Simulation summary

| Formula | Symmetry | Method | Remark | Result |
|---|---|---|---|---|
| SrPbTi2O6 | Fm-3m | r²SCAN | - | unit cell volume (40 atoms) 484.5 Å³ |
| hexagonal close-packed barium | - | r²SCAN | - | unit cell volume 132.7 Å³; number of atoms in the cell 2 |
| rhombohedral NiAg2Al5 | R3m | PET-OMat-S (machine-learned potential) | - | unit cell volume (hexagonal axes) 379.9 Å³; number of atoms in the cell 24 |
| monoclinic MoO3 (molybdenum(VI) oxide) | Cc | GGA-PBEsol | - | unit cell volume 222.2 Å³; number of atoms in the cell 16 |
| orthorhombic TaW | Cmmm | LDA | - | unit cell volume (4 atoms) 64.45 Å³ |
| HfSn3O5 | C2/m | r2SCAN+rVV10 | - | unit cell volume (Z = 4) 573.5 Å³ |
| triclinic Er6CoBr10 | P-1 | r2SCAN+rVV10 | - | unit cell volume (Z = 1) 495.0 Å³ |
| Ca2ScIO6 | R3 | r²SCAN | - | unit cell volume (hexagonal axes, 30 atoms) 396.1 Å³; volume per atom 13.20 Å³ |
| monoclinic ZrTi5C3 | C2/m | r²SCAN | - | unit cell volume (36 atoms) 498.6 Å³ |
| cubic Ba2MgPuO6 | Fm-3m | r2SCAN+U | - | unit cell volume 581.6 Å³; number of atoms in the cell 40 |
| tetragonal Mn2NiAuSb2 | P-4m2 | r²SCAN | - | unit cell volume (6 atoms) 116.9 Å³; volume per atom 19.49 Å³ |
| orthorhombic Ba2Sr2ZnCd | Amm2 | r2SCAN+SOC | - | unit cell volume 506.1 Å³; number of formula units Z 2 |
| tetragonal Cr2CoNi5 | I4/mmm | r²SCAN | doubtful | unit cell volume (16 atoms) 176.3 Å³ |
| tetragonal Al2BAs3 | I-4m2 | r²SCAN | - | unit cell volume 236.5 Å³; number of atoms in the cell 12; volume per atom 19.71 Å³ |
| tetragonal LaCoRhP2 | I-4m2 | r²SCAN | - | unit cell volume 171.2 Å³; number of formula units Z 2 |
| monoclinic AlBr3 (aluminum tribromide) | P2_1/c | revTPSS | it relaxed far from the starting structure | unit cell volume 845.4 Å³; number of atoms in the cell 16 |
| tetragonal Ce12Ni2Sn3 | I4/mmm | r²SCAN | - | unit cell volume (34 atoms) 910.2 Å³; volume per atom 26.77 Å³ |
| tetragonal BiTaS4 | I4_1/a | GAM | - | unit cell volume 615.8 Å³; number of atoms in the cell 24; volume per atom 25.66 Å³ |
| rhombohedral Ti7Ni6 | R-3m | r²SCAN | - | unit cell volume (hexagonal axes, Z = 3) 525.0 Å³; volume per atom 13.46 Å³ |
| orthorhombic Ag2HgSiS4 | Pmn2_1 | GGA-PBEsol | - | unit cell volume (16 atoms) 346.0 Å³; volume per atom 21.63 Å³ |
| CaV2O6 | C2/m | PET-MAD-S 1.6 (machine-learned potential) | - | unit cell volume (Z = 2) 221.9 Å³ |
| rhombohedral NaTbS2 | R-3m | GGA-PBEsol | - | unit cell volume (hexagonal axes, Z = 3) 266.8 Å³ |
| Ru4AlSi3 | I4/mmm | r²SCAN | - | unit cell volume (16 atoms) 199.4 Å³ |
| monoclinic Sc6Bi3SbTe2 | C2 | r²SCAN | - | unit cell volume (Z = 2) 631.5 Å³ |